r2SCAN meta-GGA run on FePS (Pmn2₁) finished: modulus of elasticity in shear = 131 GPa, Young's modulus E = 304 GPa, Poisson ratio = 0.16, density = 4.90 g cm⁻³, inverse volume compressibility = 146 GPa, universal anisotropy factor AU = 0.63; vs experimental value: FePS (arsenopyrite type, P21/c): density 4.84 g/cm³ (298 K, X-ray density)
r2SCAN meta-GGA run on CaHf2Ir3 (P4/mmm) finished: modulus of elasticity in shear = 57 GPa
r2SCAN meta-GGA run on Lu2TaAlC2 (P63/mmc) finished: modulus of elasticity in shear = 90 GPa, Young's modulus E = 219 GPa
r2SCAN meta-GGA run on Sc₂VInC (P4/mmm) finished: modulus of elasticity in shear = 86.9 GPa, Young's modulus E = 208 GPa, Poisson ratio = 0.20, density = 5.21 g cm⁻³, inverse volume compressibility = 113 GPa, universal anisotropy factor AU = 0.23
r²SCAN+rVV10 run on calcium chloride iodide (CaICl) (C2/m) finished: modulus of elasticity in shear = 5.9 GPa, Young's modulus E = 15.6 GPa, Poisson ratio = 0.33, density = 3.28 g cm⁻³, inverse volume compressibility = 14.2 GPa, universal anisotropy factor AU = 12
r²SCAN+U run on LiCoPdO₄ (Imma) finished: modulus of elasticity in shear = 72.1 GPa, Young's modulus E = 186 GPa, Poisson ratio = 0.29, density = 5.62 g cm⁻³, inverse volume compressibility = 145 GPa, universal anisotropy factor AU = 0.28
r2SCAN meta-GGA run on V₄Cr₃Ga (P4/mmm) finished: modulus of elasticity in shear = 71.7 GPa, Young's modulus E = 173 GPa, Poisson ratio = 0.21, density = 6.88 g cm⁻³, inverse volume compressibility = 98.0 GPa, universal anisotropy factor AU = 0.03
r2SCAN meta-GGA run on CaAu₂In (P6₃/mmc) finished: modulus of elasticity in shear = 30 GPa, Young's modulus E = 80 GPa
r²SCAN+rVV10 run on C₁₂H₆O₂Br₄ (C2) finished: modulus of elasticity in shear = 7.7 GPa, Young's modulus E = 19.7 GPa, Poisson ratio = 0.28, density = 2.59 g cm⁻³, inverse volume compressibility = 13.7 GPa, universal anisotropy factor AU = 3.1
r2SCAN meta-GGA run on La₄NS₃Cl₃ (P6₃mc) finished: modulus of elasticity in shear = 22.1 GPa, Young's modulus E = 59.1 GPa, Poisson ratio = 0.34, density = 4.71 g cm⁻³, inverse volume compressibility = 59.9 GPa, universal anisotropy factor AU = 0.39
r2SCAN meta-GGA run on ZnSnO₂ (C2/m) finished: modulus of elasticity in shear = 15.9 GPa, Young's modulus E = 43.0 GPa, Poisson ratio = 0.35, density = 5.87 g cm⁻³, inverse volume compressibility = 38.0 GPa, universal anisotropy factor AU = 6.8
r2SCAN meta-GGA run on LaInO (P4/nmm) finished: modulus of elasticity in shear = 15 GPa, Young's modulus E = 42 GPa
r2SCAN meta-GGA run on La₂Sc₂As₂O (I4/mmm) finished: modulus of elasticity in shear = 51.1 GPa, Young's modulus E = 130 GPa, Poisson ratio = 0.27, density = 5.97 g cm⁻³, inverse volume compressibility = 90.1 GPa, universal anisotropy factor AU = 0.40
r2SCAN meta-GGA run on CeNi₂As₂ (P4/nmm) finished: modulus of elasticity in shear = 52 GPa
r2SCAN meta-GGA run on Ca₂MnIr₃Ga₄ (P4̄m2) finished: modulus of elasticity in shear = 31.0 GPa, Young's modulus E = 85.0 GPa, Poisson ratio = 0.37, density = 9.04 g cm⁻³, inverse volume compressibility = 109 GPa, universal anisotropy factor AU = 0.56
r2SCAN meta-GGA run on Cu2InSe2S (Cc) finished: modulus of elasticity in shear = 21.7 GPa, Young's modulus E = 58.9 GPa, Poisson ratio = 0.36, density = 5.46 g cm⁻³, inverse volume compressibility = 70.1 GPa, universal anisotropy factor AU = 1.1
r2SCAN meta-GGA run on Mg₂ScTaO₆ (R3) finished: modulus of elasticity in shear = 94.5 GPa, Young's modulus E = 240 GPa, Poisson ratio = 0.27, density = 5.61 g cm⁻³, inverse volume compressibility = 173 GPa, universal anisotropy factor AU = 0.07
r2SCAN meta-GGA run on Y₃PdGe₃ (C2/m) finished: modulus of elasticity in shear = 57.4 GPa, Young's modulus E = 143 GPa, Poisson ratio = 0.24, density = 6.55 g cm⁻³, inverse volume compressibility = 93.1 GPa, universal anisotropy factor AU = 0.11
r2SCAN meta-GGA run on scheelite-type potassium perrhenate finished: modulus of elasticity in shear = 13.8 GPa, Young's modulus E = 35.0 GPa, Poisson ratio = 0.27, density = 4.73 g cm⁻³, inverse volume compressibility = 25.5 GPa, universal anisotropy factor AU = 0.32; vs experimental value: density 4.68 g/cm³ (tetragonal), bulk modulus 18 GPa
r2SCAN meta-GGA run on Zr₅MnSb₃ (P6̄2m) finished: modulus of elasticity in shear = 60.1 GPa, Young's modulus E = 154 GPa, Poisson ratio = 0.28, density = 7.64 g cm⁻³, inverse volume compressibility = 115 GPa, universal anisotropy factor AU = 0.25
r²SCAN+rVV10 run on PbSe₃ (Pnma) finished: modulus of elasticity in shear = 9.0 GPa, Young's modulus E = 24.2 GPa, Poisson ratio = 0.35, density = 6.48 g cm⁻³, inverse volume compressibility = 21.4 GPa, universal anisotropy factor AU = 4.2
r²SCAN+rVV10 run on HgCdTe₂ (Pmn2₁) finished: modulus of elasticity in shear = 12.9 GPa, Young's modulus E = 35.1 GPa, Poisson ratio = 0.36, density = 6.80 g cm⁻³, inverse volume compressibility = 42.6 GPa, universal anisotropy factor AU = 0.35
r²SCAN+rVV10 run on AgTeSe₃ (C2/m) finished: modulus of elasticity in shear = 8.7 GPa, Young's modulus E = 24.0 GPa, Poisson ratio = 0.38, density = 6.17 g cm⁻³, inverse volume compressibility = 31.4 GPa, universal anisotropy factor AU = 14
r²SCAN+rVV10 run on CoSn₃Te (P2₁) finished: modulus of elasticity in shear = 33.0 GPa, Young's modulus E = 84.5 GPa, Poisson ratio = 0.28, density = 7.41 g cm⁻³, inverse volume compressibility = 64.1 GPa, universal anisotropy factor AU = 0.47